DFT results

According to r²SCAN, Cu2CdSiS4 (Pmn21) has a ferroelectric switching barrier (upper bound) of 249 meV per atom, an upper bound on the polar well depth of 249 meV per atom, an upper bound on the ideal switching field of 53.2 MV/cm and a total-energy difference E(nonpolar reference) − E(polar) of 249 meV per atom. At the r²SCAN+rVV10 level, Bi3AlS6 (Cmc21) shows a ferroelectric switching barrier (upper bound) of 271 meV per atom, an upper bound on the polar well depth of 210 meV per atom and a total-energy difference E(nonpolar reference) − E(polar) of 210 meV per atom.